Computed values

According to DFT (r2SCAN), CoPt7 (Fm-3m) (+2% biaxial strain in the (001) plane) (remark: doubtful) has a D(E) averaged from about 0.2 eV below to about 0.2 eV above E_F of 0.979 states/eV per atom.

At the PBEsol+SOC level, CaFe₂Si₂ (I4/mmm) shows a D(E) averaged from about 0.2 eV below to about 0.2 eV above E_F of 0.862 states/eV per atom, a maximum local spin moment of 1.479 μB and a highest atom-resolved orbital moment m_L in absolute value of 0.044 μB.

At the DFT-PBEsol level, BaScB2O6 (R-3) shows a D(E) averaged from about 0.2 eV below to about 0.2 eV above E_F of 0.539 states/eV per atom, a G_VRH of 26.55 GPa, a polycrystalline Young's modulus (Hill) of 71.89 GPa, a single-crystal elastic constant C11 of 185.5 GPa, a single-crystal elastic constant C12 of 75.81 GPa and a single-crystal elastic constant C13 of 51.51 GPa.

At the DFT (LDA) level, In₂GaP₃ (Immm) (cell parameters taken from In₂GaAs₃) shows a D(E) averaged from about 0.2 eV below to about 0.2 eV above E_F of 0.633 states/eV per atom.

At the optB88-vdW level, a (010)-oriented surface of Ba₄Sr₃Ca₂ (C2/m) (film thickness 6.7 Å) shows a D(E) averaged from about 0.2 eV below to about 0.2 eV above E_F of 1.428 states/eV per atom.

At the DFT (r2SCAN) level, CaZnAgIn (F4̄3m) (cell parameters taken from CaAuAgIn) shows a D(E) averaged from about 0.2 eV below to about 0.2 eV above E_F of 0.309 states/eV per atom and an average v_F of 9.361 10⁵ m/s.

At the mBEEF level, a (101̄1)-oriented surface of La₂Pd₆Sn (P3̄m1) (film thickness 3.9 Å) shows a D(E) averaged from about 0.2 eV below to about 0.2 eV above E_F of 0.395 states/eV per atom.

At the DFT-PBEsol level, WNi2 (Cmcm) shows a D(E) averaged from about 0.2 eV below to about 0.2 eV above E_F of 0.447 states/eV per atom, a G_VRH of 106.7 GPa, a polycrystalline Young's modulus (Hill) of 284.3 GPa, an unscreened plasma energy averaged over polarisation directions of 3.348 eV, a (ρλ)_avg over directions of 15.96 10⁻¹⁶ Ω m² and a Poisson's ratio (Hill) of 0.332.

At the WC+SOC level, HfAgZn (P-6m2) shows a D(E) averaged from about 0.2 eV below to about 0.2 eV above E_F of 0.525 states/eV per atom and an average v_F of 4.983 10⁵ m/s.

According to hybrid DFT (HSE06), D022 VNi₃ (-0.8% [001] uniaxial strain) has a D(E) averaged from about 0.2 eV below to about 0.2 eV above E_F of 0.351 states/eV per atom, an average v_F of 4.642 10⁵ m/s, an elastic strain energy of 0.511 meV atom⁻¹ and a σ (uniaxial, tension positive) of -1.889 GPa.

At the hybrid DFT (HSE06) level, VAgSi₂ (P4/mmm) shows a D(E) averaged from about 0.2 eV below to about 0.2 eV above E_F of 0.325 states/eV per atom.

At the DFT (r2SCAN) level, a (110)-oriented surface of Nb₂RhCo (P4/mmm) (film thickness 5.9 Å) shows a D(E) averaged from about 0.2 eV below to about 0.2 eV above E_F of 1.174 states/eV per atom.

According to hybrid DFT (HSE06), a (100)-oriented surface of FeCo₃ (I4/mmm) (film thickness 3.5 Å) has a D(E) averaged from about 0.2 eV below to about 0.2 eV above E_F of 0.295 states/eV per atom, a spin polarization near the Fermi level of 18.92 % and a maximum local spin moment of 3.354 μB.

According to DFT-PBEsol, TaNbNiAl (F4̄3m) has a D(E) averaged from about 0.2 eV below to about 0.2 eV above E_F of 1.454 states/eV per atom, an average v_F of 2.135 10⁵ m/s, a G_VRH of 23.62 GPa, a polycrystalline Young's modulus (Hill) of 67.70 GPa, a single-crystal elastic constant C11 of 195.3 GPa and a single-crystal elastic constant C12 of 155.2 GPa.

At the HISS level, a (100)-oriented surface of Ni₃GeSe₄ (I4̄2m) (film thickness 8.1 Å) shows a D(E) averaged from about 0.2 eV below to about 0.2 eV above E_F of 0.432 states/eV per atom.

According to HISS, TiAu₄ (I4/m) (+1.5% [100] uniaxial strain) has a D(E) averaged from about 0.2 eV below to about 0.2 eV above E_F of 0.275 states/eV per atom, an elastic strain energy of 0.823 meV atom⁻¹ and a σ (uniaxial, tension positive) of 1.090 GPa.